Computed values

an AlGaN (Al content 43.75%)/AlGaN (Al content 6.25%) heterostructure (substrate: GaN(10−10)) was studied in HSE06 + spin-orbit coupling (remark: this method failed a lab check: barrier for holes), where its valence band discontinuity ΔE_v (positive if higher in the first layer) equals -0.212 eV.
LaScO3/PbHf0.25Ti0.75O3 on LaScO3(001) was studied in a dielectric-dependent hybrid + spin-orbit coupling, where its valence band discontinuity ΔE_v (positive if higher in the first layer) equals -0.963 eV, its theoretical band gap of the first layer equals 6.168 eV and its theoretical band gap of the second layer equals 2.471 eV.
Within a dielectric-dependent hybrid + spin-orbit coupling, a β-(Al0.25Ga0.75)2O3/β-(Al0.375Ga0.625)2O3 heterostructure (substrate: β-(Al0.25Ga0.75)2O3(010)) (remark: this method failed a lab check: barrier for holes) is found to have a valence band discontinuity ΔE_v (positive if higher in the first layer) of 0.037 eV.
Within HSE06 + spin-orbit coupling, an AlGaSb (Al content 68.75%)/MgSTe (Te content 43.75%) heterostructure (substrate: Al0.6875Ga0.3125Sb(110)) is found to have a valence band discontinuity ΔE_v (positive if higher in the first layer) of 1.535 eV, a theoretical band gap of the first layer of 1.365 eV and a theoretical band gap of the second layer of 2.617 eV.